{"formula": "Ge2 Ir1 Mg4 Pd1", "sg": "P-6m2", "xc": "r2SCAN meta-GGA", "EFG tensor eigenvalue V_zz for Pd [×10²¹ V/m²]": 4.79, "η_Q(Pd)": 0.00, "Pd NQCC (absolute value) [MHz]": 76.4, "highest-frequency Pd NQR line [MHz]": 22.9}
{"formula": "Mo1 Ni1 Ru1", "sg": "P2_1/m", "xc": "r2SCAN meta-GGA", "EFG tensor eigenvalue V_zz for Mo [×10²¹ V/m²]": 0.32, "η_Q(Mo)": 0.24, "Mo NQCC (absolute value) [MHz]": 0.171, "highest-frequency Mo NQR line [MHz]": 0.051, "EFG tensor eigenvalue V_zz for Ni [×10²¹ V/m²]": -1.63, "η_Q(Ni)": 0.10}
{"formula": "Al2 C1 Fe2 Y2", "sg": "C2/m", "xc": "r2SCAN meta-GGA", "EFG tensor eigenvalue V_zz for Y [×10²¹ V/m²]": -3.80, "η_Q(Y)": 0.84, "EFG tensor eigenvalue V_zz for Fe [×10²¹ V/m²]": -4.55, "η_Q(Fe)": 0.32, "EFG tensor eigenvalue V_zz for Al [×10²¹ V/m²]": -1.61, "η_Q(Al)": 0.92}
{"formula": "P1 Te2 Y4 Zn1", "sg": "P2/m", "xc": "r²SCAN+rVV10", "EFG tensor eigenvalue V_zz for Zn [×10²¹ V/m²]": -4.51, "η_Q(Zn)": 0.55, "Zn NQCC (absolute value) [MHz]": 13.3, "highest-frequency Zn NQR line [MHz]": 3.79, "EFG tensor eigenvalue V_zz for P [×10²¹ V/m²]": 0.47, "η_Q(P)": 0.22}
{"formula": "BaSrMnTe3", "sg": "Pnma", "xc": "r²SCAN+rVV10", "EFG tensor eigenvalue V_zz for Ba [×10²¹ V/m²]": -4.07, "η_Q(Ba)": 0.53, "Ba NQCC (absolute value) [MHz]": 23.2, "highest-frequency Ba NQR line [MHz]": 12.1, "EFG tensor eigenvalue V_zz for Sr [×10²¹ V/m²]": -1.63, "η_Q(Sr)": 0.45}
{"formula": "Ca3 Pd1", "sg": "Cmcm", "xc": "r2SCAN meta-GGA", "EFG tensor eigenvalue V_zz for Pd [×10²¹ V/m²]": 4.04, "η_Q(Pd)": 0.41, "Pd NQCC (absolute value) [MHz]": 64.5, "highest-frequency Pd NQR line [MHz]": 18.7}
{"formula": "YPd2Sn2", "sg": "P4/nmm", "xc": "r2SCAN meta-GGA", "EFG tensor eigenvalue V_zz for Y [×10²¹ V/m²]": 2.55, "η_Q(Y)": 0.00}
{"formula": "Al3 Ir1 Rh2 Zr3", "sg": "P-62m", "xc": "r2SCAN meta-GGA", "EFG tensor eigenvalue V_zz for Zr [×10²¹ V/m²]": 1.49, "η_Q(Zr)": 0.15, "Zr NQCC (absolute value) [MHz]": 6.36, "highest-frequency Zr NQR line [MHz]": 1.90, "EFG tensor eigenvalue V_zz for Rh [×10²¹ V/m²]": 16.6, "η_Q(Rh)": 0.00}
{"formula": "Cs3GaO3", "sg": "C2/m", "xc": "r2SCAN meta-GGA", "EFG tensor eigenvalue V_zz for Ga [×10²¹ V/m²]": 8.51, "η_Q(Ga)": 0.19, "Ga NQCC (absolute value) [MHz]": 35.2, "highest-frequency Ga NQR line [MHz]": 17.7}
{"formula": "AgGe2Te4", "sg": "P-42m", "xc": "r²SCAN+rVV10", "EFG tensor eigenvalue V_zz for Te [×10²¹ V/m²]": -48.4, "η_Q(Te)": 0.65}
{"formula": "Br6 Cs1 Pb1 Y1", "sg": "P312", "xc": "r²SCAN+rVV10", "EFG tensor eigenvalue V_zz for Cs [×10²¹ V/m²]": -0.22, "η_Q(Cs)": 0.00, "Cs NQCC (absolute value) [MHz]": 0.018, "highest-frequency Cs NQR line [MHz]": 0.004, "EFG tensor eigenvalue V_zz for Pb [×10²¹ V/m²]": 1.40, "η_Q(Pb)": 0.00}
{"formula": "Ce1 Ir1 Si1", "sg": "P2_13", "xc": "r2SCAN meta-GGA", "EFG tensor eigenvalue V_zz for Si [×10²¹ V/m²]": 4.42, "η_Q(Si)": 0.00}
{"formula": "Hg5 Te1 Tl2", "sg": "Cm", "xc": "r2SCAN meta-GGA", "EFG tensor eigenvalue V_zz for Te [×10²¹ V/m²]": -13.4, "η_Q(Te)": 0.30}
{"formula": "Ba4Pd3Ge", "sg": "Pmm2", "xc": "r2SCAN meta-GGA", "EFG tensor eigenvalue V_zz for Ge [×10²¹ V/m²]": -5.06, "η_Q(Ge)": 0.56, "Ge NQCC (absolute value) [MHz]": 24.0, "highest-frequency Ge NQR line [MHz]": 3.89}
{"formula": "LiAlF4", "sg": "P21/c", "xc": "r2SCAN meta-GGA", "EFG tensor eigenvalue V_zz for Li [×10²¹ V/m²]": 0.154, "η_Q(Li)": 0.36, "Li NQCC (absolute value) [MHz]": 0.149, "highest-frequency Li NQR line [MHz]": 0.076, "EFG tensor eigenvalue V_zz for Al [×10²¹ V/m²]": -2.86, "η_Q(Al)": 0.15}
{"formula": "Ag1 In1 Mg1", "sg": "I4mm", "xc": "r2SCAN meta-GGA", "EFG tensor eigenvalue V_zz for In [×10²¹ V/m²]": -10.6, "η_Q(In)": 0.00, "In NQCC (absolute value) [MHz]": 197, "highest-frequency In NQR line [MHz]": 32.9}